DFT results

As measured, CsK2Sb (Fm-3m) has a band gap of 1.0 eV (cubic, p-type photocathode). With GW (G0W0@r²SCAN), we obtain for cubic caesium potassium antimonide a calculated energy band gap of 2.2 eV.